Simulation summary

Task: estimate the r2SCAN shifted to the HSE06 gap result for KH2PO4 (space group Cc).
Answer: refractive index in the long-wavelength limit 1.51, optical dielectric constant 2.27, optical constant n at 589 nm 1.52, zero-frequency electronic birefringence Δn(0) 0.024, Δn at 589 nm 0.024 and Abbe number V_d 87
Measurements on KH2PO4 (I-42d) find a refractive index of 1.51 (single crystal, n0), an electronic permittivity of 2.28 (single crystal, at 500 nm, in the basal plane, square of index near 500 nm, not long-wavelength limit) and a size of the birefringence of 0.04 (single crystal, approximate).

Task: estimate the r2SCAN+rVV10 shifted to the HSE06 gap result for C12H8F3N3O (space group P-1).
Answer: refractive index in the long-wavelength limit 1.79, optical dielectric constant 3.22, optical constant n at 589 nm 1.86, zero-frequency electronic birefringence Δn(0) 0.491, Δn at 589 nm 0.578 and Abbe number V_d 17

Q: What does r2SCAN shifted to the HSE06 gap give for BaLuF5 (space group C2/c)?
A: The refractive index in the long-wavelength limit is 1.55, the optical dielectric constant is 2.41, the optical constant n at 589 nm is 1.56, the zero-frequency electronic birefringence Δn(0) is 0.015, the Δn at 589 nm is 0.015 and the Abbe number V_d is 100.

Task: estimate the r2SCAN shifted to the HSE06 gap result for Na4MgGe2S6 (space group C2).
Answer: refractive index in the long-wavelength limit 2.13, optical dielectric constant 4.55, optical constant n at 589 nm 2.22, zero-frequency electronic birefringence Δn(0) 0.089, Δn at 589 nm 0.089 and Abbe number V_d 18